{"formula": "orthorhombic BaRhSn₄", "sg": "Cmcm, orthorhombic", "xc": "r²SCAN", "interband imaginary permittivity ε″ at 0.5 eV": 100, "interband imaginary permittivity ε″ at 0.75 eV": 60, "interband imaginary permittivity ε″ at 1 eV": 39, "interband imaginary permittivity ε″ at 1.25 eV": 30, "interband imaginary permittivity ε″ at 1.5 eV": 28, "interband imaginary permittivity ε″ at 2 eV": 18}
{"formula": "BaNiCo3O8", "sg": "R-3m", "xc": "r²SCAN+U", "mean vibrational frequency [cm-1]": 406, "Debye temperature θ_D from the average phonon frequency [K]": 779, "largest phonon band gap [cm-1]": 0, "zero-point energy [meV atom⁻¹]": 75.5, "specific heat c_v at 298 K [J/g·K]": 0.463}
{"formula": "monoclinic PrFeO₄", "sg": "P2₁/c, monoclinic", "case": "double counting: following, bands: pbesol, kelvin: 600, wavelength: 633", "xc": "PBEsol+DMFT at 600 K with no U on the anions", "remark": "4f levels left out", "paramagnetic gap from the DMFT optics calculation [eV]": 0.3, "reflectance at a wavelength of 633 nm from dynamical mean-field theory [%]": 30, "DMFT-calculated linear absorption coefficient for 633 nm light [per μm]": 19.3, "photon energy at α = 5 × 10⁴ cm⁻¹ for an insulator in DMFT [eV]": 0.9, "α_sol (200 nm insulator film, DMFT) [%]": 87}
{"formula": "spinel MgCo₂O₄", "xc": "HSE06", "ion-clamped dielectric constant": 4.78, "refractive index": 2.19, "refractive index anisotropy (Δn)": 0.000, "below-gap reflectance": 0.139, "electronic polarizability [Å³ per formula unit]": 8.80}
{"formula": "Hg3CdS4", "sg": "Pmn21", "case": "S vacancy, site 2a at 0 0.83 0.13, in the growth that favours it most", "xc": "r²SCAN+rVV10 with HSE06 band edges", "remark": "further charges may be stable", "ΔE_f(q = +2) with the Fermi energy at the VBM [eV]": -0.24, "ΔE_f(q = 0) with the Fermi energy at the VBM [eV]": 0.97}
{"formula": "hexagonal AgCuAl₂O₄(213̄0) surface", "sg": "P6̄m2, hexagonal", "xc": "r²SCAN", "surface formation energy [J m⁻²]": 1.39}
{"formula": "monoclinic La₂Pd₃Ge₂", "sg": "C2/m, monoclinic", "xc": "r²SCAN", "density of states at the Fermi level [per eV per atom]": 0.43}
{"formula": "monoclinic TiPt₈Cu₂", "sg": "C2/m, monoclinic", "xc": "r²SCAN", "plasma frequency ω_p [eV]": 2.93, "Fermi-surface rms average of v_F [×10⁵ m/s]": 2.45, "ρλ [×10⁻¹⁶ Ω m²]": 16.4, "ω_p,min [eV]": 2.69, "maximum plasma energy ħω_p [eV]": 3.12, "ρλ along the most favorable axis [×10⁻¹⁶ Ω m²]": 13.1}
{"formula": "tetragonal PtAuCuIn", "sg": "I4̄m2, tetragonal", "xc": "PBEsol", "minimum optical phonon frequency ω_min at the Γ point (imaginary modes negative) [cm-1]": 66.80}
{"formula": "orthorhombic BaPd₂Pt₂Ag", "sg": "Imm2, orthorhombic", "xc": "MS-B86bl", "electronic density of states near the Fermi level (within about 0.2 eV) [states/eV per atom]": 0.558}
{"formula": "Ba3CaTe4", "sg": "Cmmm", "case": "-1% biaxial strain in the (001) plane", "xc": "PET-MAD-S 1.6+D3(BJ) (machine-learned potential)", "average volume per atom [Å^3/atom]": 39.6}
{"formula": "orthorhombic ZnInGaO₄", "sg": "Cmcm, orthorhombic", "xc": "r²SCAN", "gallium 4s occupation number per atom": 0.5, "occupied Ga 4s band center relative to the valence band maximum [eV]": -5.80, "gallium 4p occupation number per atom": 0.8, "occupied Ga 4p band center relative to the valence band maximum [eV]": -3.70, "oxygen 2p occupation number per atom": 5.0, "occupied O 2p band center relative to the valence band maximum [eV]": -2.64}
{"formula": "tetragonal Ti₃Ru₂Pd", "sg": "P4/mmm, tetragonal", "xc": "r²SCAN", "wavelength of the reflectance dip [nm]": 720, "reflectivity at the dip [%]": 49}
{"formula": "triclinic CeBi₂NpO₈", "sg": "P1̄, triclinic", "xc": "r²SCAN", "net spin moment [μB/atom]": 0.08}
{"formula": "YH2 on 3C-SiC(001)", "xc": "r²SCAN with HSE06 band edges", "remark": "this method failed its lab check", "Schottky barrier Φ_n [eV]": 0.46, "Schottky barrier Φ_p [eV]": 1.77}
{"formula": "CrTi5(PO4)6", "sg": "P1", "xc": "r²SCAN+U", "single-crystal elastic constant C11 [GPa]": 195, "single-crystal elastic constant C12 [GPa]": 121, "single-crystal elastic constant C13 [GPa]": 118, "single-crystal elastic constant C22 [GPa]": 220, "single-crystal elastic constant C23 [GPa]": 125, "single-crystal elastic constant C33 [GPa]": 229}